DFT results

crystal, space group, case, theory, remark, ω_max(Γ) [1/cm]
C6H8N2NiO4S, Cmcm, -, r²SCAN+rVV10, without LO-TO splitting, 3496
Sc2InSe, P63/mmc, -, PET-OMat-S (machine-learned potential), without LO-TO splitting, 255
ZrAgAl, P-6m2, -, HSE, without LO-TO splitting, 304
NpAl3, Pm-3m, -, HSE, not the ground state; doubtful; without LO-TO splitting, 276
V3S2, I4/mmm, -, r²SCAN+rVV10, without LO-TO splitting, 412
GaInZnGeN4, Pm, lattice fixed to that of ZnInGaSnN4, PET-OMAD-S (machine-learned potential), without LO-TO splitting, 657
CuBi2SbO6, P21/c, -, r²SCAN, without LO-TO splitting, 639
Pt2RhSc, P4/mmm, under uniaxial strain of -1% in the [100] direction, HISS, without LO-TO splitting, 252